CaMnN3 (Cmcm, #63) by r²SCAN -> interband imaginary permittivity ε″ at 3 eV 8.9, interband imaginary permittivity ε″ at 5 eV 3.7
C16H12N8O2 (P-1, #2) by SOGGA (remark: doubtful: it includes the strain energy of another functional's geometry) -> E_form -0.04 eV per atom
C4H11NO2S (Pmn21, #31), sheared by +3.38% between the [100] and [001] axes by G0W0+BSE -> ground-state direct-exciton binding energy 1.668 eV, first bright exciton energy EX 8.001 eV, refractive index n at 589 nm with electron-hole interaction 1.603
MoSeS (P-3m1, #164), F dopant on a S site (F_S) by r²SCAN+rVV10 with HSE06 band edges -> E_ZPL (electron capture, initial charge +1) 0.77 eV, lattice reorganization energy λ (e⁻ capture, initial q = +1) 0.23 eV, mean phonon energy of the q → q − 1 electron-capture transition with q = +1 20 meV, lower-bound estimate of the Huang–Rhys parameter S for electron trapping in charge state +1 11.8, classical CC-diagram barrier to nonradiative electron trapping by a defect of charge +1 0.30 eV, photoluminescence peak energy for radiative recombination of a conduction-band electron with the defect in charge state +1 0.53 eV
ScS0.733P0.267 (Fm-3m), random alloy by r²SCAN -> E_form -2.04 eV per atom
C14H17FO4 (P-1, #2) by r²SCAN+rVV10 -> atomic volume 8.3 Å³/atom
Ba3Al2Ge2 (C2/m, #12) by r²SCAN -> Ba 5d PDOS at EF (states/eV/Ba atom) 0.52, Al 3p PDOS at EF (states/eV/Al atom) 0.44, Ge 4s PDOS at EF (states/eV/Ge atom) 0.020, Ge 4p PDOS at EF (states/eV/Ge atom) 0.30
MgZn2Al (P4/mmm, #123) by r²SCAN -> atomic volume 16.2 Å³/atom
AgCa2GaS4 (Pmn21, #31) by PBEsol -> electron effective mass 0.27 m₀
Tl2HgSe2 (P21/c), neutral Hg interstitial, 30-atom cell by r²SCAN -> calculated HOMO-LUMO gap 0.000 eV
ScPt2Au (P4/mmm) by r²SCAN -> mean atoms-in-molecules (AIM) basin volume for Sc 9.4 Å3, mean atoms-in-molecules (AIM) basin volume for Pt 18.9 Å3, mean atoms-in-molecules (AIM) basin volume for Au 18.1 Å3
Li2TiSe3(11-2) surface (C2/m, #12) by r²SCAN+rVV10 -> specific surface energy 0.54 J/m^2
Sr3Mg2Au3Sn(010) surface (Amm2, #38), d_slab = 20.2 Å by PBEsol -> mean density of states in a window of roughly ±0.2 eV centred on EF 0.630 states/eV per atom
Zn2Cd3SeTe4 (Cm) by PET-MAD-S 1.6 (machine-learned potential) -> E_form -0.62 eV per atom
RbTlS2 (I4/mcm) by r²SCAN+rVV10 -> distance to the convex hull 0.0 meV atom⁻¹, cohesive energy Ec 3.13 eV per atom, theoretical density 5.35 g/cm³, formation energy with SOC -0.791 eV per atom
HfNbO4 (I41md, #109) by r²SCAN shifted to the HSE06 gap -> calculated onset–gap separation (E_onset − E_gap) 0.19 eV, energy at which direct absorption first reaches 10 per micrometre 3.01 eV, α_dir(589 nm) 2.3 per μm, limiting efficiency of a 0.5-micrometre-thick solar cell based on the direct absorption spectrum 24.6 %
LiNbO3-type MgTiO3, Fe dopant on a Mg site (Fe_Mg), site fraction 1/8 by PBEsol -> total magnetization of the cell 4 μB, maximum site-projected spin moment 3.482 μB
double perovskite La2MgIrO6 by r²SCAN -> La-site Vzz -10.4 ×10²¹ V/m², lanthanum electric field gradient (EFG) asymmetry parameter 0.59, absolute value of the nuclear quadrupole coupling constant of lanthanum 51.7 MHz, highest nuclear quadrupole resonance frequency of lanthanum 10.7 MHz, Mg-site Vzz 0.53 ×10²¹ V/m², magnesium electric field gradient (EFG) asymmetry parameter 0.83
KFe(CO)3(CN)3 (R-3) by r²SCAN+rVV10 -> vibrational free energy at 50 K 104 meV atom⁻¹, vibrational free energy at 100 K 101 meV atom⁻¹, vibrational free energy at 200 K 87 meV atom⁻¹, vibrational free energy at 298 K 66 meV atom⁻¹, vibrational free energy at 600 K -30 meV atom⁻¹, vibrational free energy at 1000 K -207 meV atom⁻¹
Sr3AsP (Pmmn, #59) by SevenNet-0 (machine-learned potential) -> lowest zone-centre optic mode frequency (negative when imaginary) -58.48 1/cm
beta-SnSe (Cmcm, #63), +3% biaxial (001) strain at constant perpendicular cell length by HSE06 -> calculated bandgap 0.72 eV [expt.: unstrained SnSe (phase not stated): band gap 0.9 eV (indirect, bulk)]
InGa4Sb5 (I-4m2, #119) by PET-OMat-S+D3(BJ) (machine-learned potential) -> lowest zone-centre optic mode frequency (negative when imaginary) 35.77 1/cm, average κL at 300 K 10.37 W/(m K), phonon thermal conductivity κph in the plane normal to c at 300 K 11.82 W/(m K), mean phonon thermal conductivity κph at 300 K, excluding phonon-isotope scattering 10.48 W/(m K) [expt.: Ga0.8In0.2Sb (alloy, F-43m): thermal conductivity 0.068 W/(cm K), or 6.8 W/(m K) (polycrystal, 300 K)]
Ba3Cr2ZrO9 (C2, #5) by r²SCAN+U -> elastic modulus c44 96.2 GPa, elastic modulus c55 99.9 GPa, elastic modulus c66 104 GPa, elastic modulus c15 -2.3 GPa, elastic modulus c25 17.1 GPa, elastic modulus c35 5.7 GPa
Pb2HgO2(SO4) (P-1) by HSE06 -> calculated Eg (direct) 3.93 eV, calculated band gap with SOC 3.69 eV, calculated direct band gap with SOC 3.80 eV
NbW2MoS8 (Imm2), neutral Mo-on-W antisite, 24-atom cell by HISS -> mean density of states in a window of roughly ±0.4 eV centred on EF 0.185 states/eV per atom
B2Al2N3As (Cmm2, #35) by HSE06 -> E_form -0.33 eV per atom
Sr3Te2Se (Immm, #71) by r²SCAN+rVV10 -> calculated direct band gap with SOC 2.47 eV
Ba2AgAs3 (Fmmm, #69) by r²SCAN+rVV10 -> ratio of absorption cross-section to particle volume for a small sphere suspended in water at wavelengths of 400 to 700 nm 13 μm²/μm³, ratio of absorption cross-section to particle volume for a small sphere suspended in water at wavelengths of 700 to 1350 nm 5.3 μm²/μm³
Cu2InBS4 (I-4, #82), holes by r²SCAN+SOC -> thermoelectric power at 300 K and a carrier density of 1e+18 cm⁻³ 728 μV/K, thermoelectric power at 300 K and a carrier density of 1e+19 cm⁻³ 530 μV/K, thermoelectric power at 300 K and a carrier density of 1e+20 cm⁻³ 333 μV/K, thermoelectric power at 300 K and a carrier density of 1e+21 cm⁻³ 149 μV/K
A-site-ordered spinel CuInCr4S8, T/K = 300 by r²SCAN -> lattice thermal conductivity κL 13 W/(m K), kL (no isotope scattering) 13 W/(m K), phonon thermal conductivity κph in grains of size 100 nm 5.3 W/(m K), lattice thermal diffusivity 6.3 mm²/s, isochoric heat capacity Cv 2.00 MJ/(m³ K), heat-capacity-weighted mean anharmonic linewidth relative to frequency (%) 0.81
NiPt (R-3m, #166) by r²SCAN -> absolute local spin moment on Ni including SOC 1.00 μB, absolute local spin moment on Pt including SOC 0.21 μB, spin contribution to the total magnetic moment with SOC 1.11 μB per formula unit
AlN, Ga dopant on an Al site complexed with a Zr dopant on an Al site (Ga_Al–Zr_Al) by HSE06 (remark: shallow levels aren't counted) -> highest charge state in which the defect is stable 1 e, most negative stable charge state -1 e